First-principles data

We ran r²SCAN on La5Rh2Pt2 (Cmce) and found that its unscreened plasma energy of the conduction electrons is 2.22 eV, its lowest unscreened intraband plasma energy over electric-field directions is 1.74 eV, its lowest plasmon excitation energy is 11.14 eV, its plasmonic quality factor −ε_1/ε_2 at 633 nm is 0.16, its solar absorptance at zero transmittance is 41 % and its T_vis of a 10 nm film is 27 %.
When ScCuSSe (P3m1) is calculated with rSCAN, the m_e* is 0.93 m_e.
We ran r2SCAN+rVV10 on CaLa2SnN (P4/mmm, tetragonal) and found that its N quadrupolar coupling constant C_Q (absolute value) is 1.22 MHz and its N NQR frequency ν_NQR (highest line) is 0.914 MHz.
We ran r²SCAN on ε-FeSi (P213) and found that its Fe-3d N(E_F) per eV per Fe atom is 0.57 and its Si-3p N(E_F) per eV per Si atom is 0.053.
We ran r²SCAN on Ca2PtH4 (I4/mmm) and found that its calculated minimum direct energy gap is 0.786 eV.
We ran r2SCAN+rVV10 on C14H13NO4S (P-1) and found that its S quadrupolar coupling constant C_Q (absolute value) is 6.19 MHz and its S NQR frequency ν_NQR (highest line) is 3.12 MHz.
We ran r2SCAN+rVV10 on NiMnSnTe3 (Cmcm, orthorhombic) and found that its magnetic moment per atom is 0.63 Bohr magnetons per atom.
We ran HSE06 on MgCd2Y3Au2Ag (Amm2, orthorhombic) (Amm2 order with 67% unlike pairs) and found that its density of states N(E) averaged over approximately E_F ± 0.4 eV is 0.556 states/eV per atom.